Formula; Symmetry; Functional; Result
rock-salt PbSe; Fm-3m; r²SCAN+rVV10; "maximum Pockels coefficient r_max 0.00 pm/V; (n³r)_max 0.00 pm/V; max. EO figure of merit n³r/εr (εr parallel to the field) 0.00 pm/V"
orthorhombic ThNi3; Cmcm, no. 63; r²SCAN+rVV10; ΔEf -0.28 eV per atom
triclinic Ag2Co3(P2O7)2; P-1, no. 2; r²SCAN+U; θCW -1.6 K
trigonal Ag3O; P-31m, no. 162; r2SCAN meta-GGA; K0 113 GPa